DFT results

We ran r²SCAN on AuGaAl in P4/nmm, no. 129 and found that its cell volume is 110.3 Å³ and its number of atoms in the cell is 6.

When TaNbCN in P2_1/m, no. 11 is calculated with GGA-PBEsol, the cell volume is 86.73 Å³ and the number of atoms in the cell is 8.

We ran r²SCAN+rVV10 on Ba2CuSn3 in Fmmm, no. 69 and found that its cell volume (48 atoms) is 1545 Å³.

We ran rVV10 on Sc2InAlN4 in P2/m, no. 10 and found that its cell volume is 91.10 Å³ and its number of formula units Z is 1.

When caesium auride in Pm-3m, no. 221 is calculated with LAK, the cell volume (Z = 1) is 84.46 Å³.

When PbSnS2 in P4/mmm, no. 123 is calculated with GGA-PBE, the cell volume (4 atoms) is 103.9 Å³.

We ran r²SCAN+rVV10 on Rb2C6H in P-3m1 and found that its cell volume (Z = 1) is 141.7 Å³ and its volume per atom is 15.74 Å³.

When α-MnMoO4 in C2/m is calculated with HSE, the cell volume (Z = 8) is 693.6 Å³ and the volume per atom is 14.45 Å³.

We ran PBE+D3 on MgZnTe2 in P3m1, no. 156 and found that its cell volume is 122.7 Å³ and its number of formula units Z is 1.

When MnAuSi2 in P4/mmm, no. 123 is calculated with r²SCAN, the cell volume (Z = 20) is 1061 Å³ and the volume per atom is 13.26 Å³.

When Cu2ZrSb2 in P-3m1, no. 164 is calculated with GGA-PBEsol, the cell volume (5 atoms) is 99.99 Å³ and the volume per atom is 20.00 Å³.

When BaPd2As4 in I4/mmm, no. 139 is calculated with r²SCAN, the cell volume (Z = 2) is 331.8 Å³.

When Ta2WC2 in I4/mmm, no. 139 is calculated with r²SCAN, the cell volume (10 atoms) is 123.4 Å³.

We ran r²SCAN on yavapaiite-type BaHf(PO4)2 and found that its cell volume (Z = 2) is 357.6 Å³ and its volume per atom is 14.90 Å³.

When BiSbSe3 in Pmn2_1, no. 31 is calculated with r²SCAN+D4, the cell volume is 296.6 Å³ and the number of atoms in the cell is 10.

We ran AM05 on PbSrBiSbO6 in F-43m, no. 216 and found that its cell volume is 612.9 Å³, its number of formula units Z is 4 and its volume per atom is 15.32 Å³.